DFT results

KAgTe (P63/mmc)
functional: HSE06
calculated band gap: 1.42 eV

BaMg2Sb2 (P-3m1)
functional: PBEsol
calculated band gap: 0.81 eV

CuPt3O6 (Cmmm)
functional: PBE
calculated band gap: 0.00 eV

TlCa2SbTe4 (Cmmm)
functional: rev-vdW-DF2
calculated band gap: 0.52 eV